Computed values

compound & space group & method & result \\
\hline
MoSi$_{4}$Ti & F222, No. 22 & rev-vdW-DF2 & conventional cell volume (24 atoms) 334.3 Å³ \\
AuCd & R-3m & PBEsol & cell volume V (hexagonal axes, 6 atoms) 109.7 Å³ \\
Au$_{2}$Na$_{6}$Pd & R$\bar{3}$m, No. 166 & r2SCAN & volume of the conventional unit cell (hexagonal axes, Z = 3) 644.2 Å³; volume per atom 23.86 Å³ \\
GaSe & Pnnm, No. 58 & PET-OMat-S (machine-learned potential) & unit cell volume 219.0 Å³; number of formula units Z 4; volume per atom 27.37 Å³ \\
AlTiW$_{6}$ & P4/mmm, No. 123 & MACE-MPA-0 (machine-learned potential) & cell volume 126.6 Å³; number of formula units Z 1; volume per atom 15.83 Å³ \\
As$_{5}$Cd$_{2}$GaSSi$_{2}$Zn & P1, No. 1 & HSEsol & unit cell volume 271.1 Å³; number of formula units Z 1 \\
Ba3SrO4 & Pm-3m & HSE06 & volume of the conventional unit cell 162.0 Å³; number of atoms in the cell 8 \\
Hf3TiO2 & C2/m & r2SCAN & unit cell volume 347.7 Å³; number of atoms in the cell 24; volume per atom 14.49 Å³ \\
Au$_{5}$InPd$_{6}$ & Cmmm, No. 65 & r2SCAN & unit-cell volume (Z = 2) 392.6 Å³ \\
ordered In$_{0.5}$Ga$_{0.5}$P & Cm, No. 8 & PET-MAD-S 1.6 (machine-learned potential) & unit cell volume 550.2 Å³; number of atoms in the cell 24 \\
H$_{6}$KLiNaRh & F$\bar{4}$3m, No. 216 & PBEsol & cell volume (40 atoms) 419.9 Å³; volume per atom 10.50 Å³ \\
Ag$_{2}$AlCo & R$\bar{3}$m, No. 166 & PBEsol & cell volume (hexagonal axes) 178.3 Å³; number of atoms in the cell 12 \\
InCu2 & P-3m1 & PBEsol & unit-cell volume 46.01 Å³; number of atoms in the cell 3 \\
Ga$_{8}$Rh$_{3}$Y$_{3}$ & Immm, No. 71 & r2SCAN & unit cell volume (28 atoms) 499.0 Å³; volume per atom 17.82 Å³ \\
CoNiPt$_{2}$ & P4/mmm, No. 123 & PBEsol & cell volume 51.50 Å³; number of formula units Z 1; volume per atom 12.87 Å³ \\
AsO$_{3}$Y & P2$_{1}$/c, No. 14 & r2SCAN & volume of the conventional unit cell (20 atoms) 267.0 Å³ \\